First-principles data

LuAcS3 (space group Pnma, orthorhombic)
functional: r2SCAN
energy of formation: -2.45 eV/atom

OsC2O2I3 (space group Cm, monoclinic)
functional: r2SCAN+rVV10
energy of formation: -0.48 eV/atom

ZrNbTe (space group P4/nmm, tetragonal)
functional: r2SCAN+D4
energy of formation: -0.59 eV/atom

LaCH (space group C2/m, monoclinic)
functional: r2SCAN
energy of formation: -0.54 eV/atom